TiMo (Pm-3m) by MS2 => cell volume V 31.24 Å³, number of atoms in the cell 2
AgCaMgSr (P-1) by PBEsol => cell volume V 483.8 Å³, number of formula units Z 4, volume per atom 30.24 Å³
InAlPAs (Pmm2) by PET-OMAD-S (machine-learned potential) => cell volume V 96.12 Å³, number of formula units Z 1
CuRu2W (Fm-3m) by revTPSS => cell volume V (16 atoms) 219.3 Å³
AlCuO6Si2 (C2/c) by PBE => cell volume V (Z = 4) 563.1 Å³
Al2Cu2Pt (C2/m) by r2SCAN => cell volume V (10 atoms) 133.0 Å³, volume per atom 13.30 Å³
orthorhombic LiO5PV by PBEsol => cell volume V 333.7 Å³, number of atoms in the cell 32
P2Ru3 (P-3) by r2SCAN => cell volume V (Z = 3) 207.3 Å³